First-principles data

PET-MAD-S 1.6 (machine-learned potential) run on Y2ScAlN4 (C2/m, monoclinic) finished: unit cell volume (16 atoms) = 196.1 Å³
r2SCAN run on CuInPb2 (P4/nmm, tetragonal) finished: unit cell volume (Z = 2) = 199.8 Å³